First-principles data

r2SCAN predicts that CsTcH2F8 in P-1, triclinic has a number of electrons in occupied 2p states per F atom of 5.5 and a centre of gravity of the occupied F 2p states with respect to the top of the valence band of -3.89 eV. r2SCAN predicts that PuPt5 in P6/mmm, hexagonal has a D_calc of 18.5 g cm⁻³. r2SCAN predicts that ScTaFe2 in P4/mmm has a ρλ along the worst axis of 28.9 ×10⁻¹⁶ Ω m². r2SCAN predicts that Pb2YSbO6 in C2/c, monoclinic has a u_rms(Pb) along a at 298 K of 0.106 Å, a r.m.s. amplitude of vibration of lead parallel to the b axis at 298 K of 0.096 Å, a square root of the c-axis mean-square displacement (MSD) of Pb at 298 K of 0.098 Å, a u_rms(Y) along a at 298 K of 0.071 Å, a r.m.s. amplitude of vibration of yttrium parallel to the b axis at 298 K of 0.071 Å and a square root of the c-axis mean-square displacement (MSD) of Y at 298 K of 0.069 Å. r²SCAN with HSE06 band edges predicts that Bi on Ba's site in Ba2BiSbO6 in R-3 (remark: further charges may be stable) has an unpaired-spin count for q = +1 of 0.00 and an unpaired-spin count for q = 0 of 1. LDA (VWN) gives FePt2Ni in P4/mmm (+1.5% biaxial strain in the (001) plane, other dimensions held) a near-Fermi-level density of states (DOS, window half-width ≈ 0.2 eV) of 0.981 states/eV per atom, a ⟨vF⟩ of 2.929 10⁵ m/s, an electron spin polarization in an energy window around EF of -57.10 % and a maximum site-projected spin moment of 3.145 μ_B. HSE06+D3(BJ) gives beta-gallium(II) selenide in P63/mmc, hexagonal a calculated largest spacing between adjacent energy levels near the Fermi level of 1.771 eV and a calculated energy separation between the highest filled and lowest empty states of 1.771 eV. Measurements on it find a band gap of 2.09 eV (hexagonal). r²SCAN+U gives AgCuNi2Fe2O4(BO3)2 in Pbam, orthorhombic a maximum local moment m_max of 3.96 μ_B, a μ_0M_s of 0.39 T, a magnitude of the spin polarization at the Fermi level of 22 % and an energy by which FM order is favored over the best competing order of -57 meV per magnetic atom. HSE06 gives K3Ag2AuAs2 in P2/c, monoclinic a D_calc of 4.970 g cm⁻³, a mean NN distance of 2.885 Å, a length of lattice vector a of 7.819 Å, a unit-cell parameter b of 6.137 Å, a lattice constant c of 10.50 Å and a conventional unit cell angle β of 115.6 degrees. r2SCAN predicts that Y4Mo2Al3C3 in C2/c, monoclinic has a Bader partial charge averaged over Y sites of 1.62 e, a Bader partial charge averaged over Mo sites of 0.61 e, a Bader partial charge averaged over Al sites of -0.74 e and a Bader partial charge averaged over C sites of -1.82 e. HSE06, on the structure from r²SCAN+U predicts that LiNbO3-type FeScO3 in R3c, rhombohedral has a high-frequency dielectric constant ε∞ of 4.93. r2SCAN gives ordered Mg0.75Cd0.25O in Pmmm, orthorhombic a mh* along b of 0.70 m_0, a c-axis hole effective mass of 1.3 m_0 and a hole effective mass along the a axis of 7.3 m_0.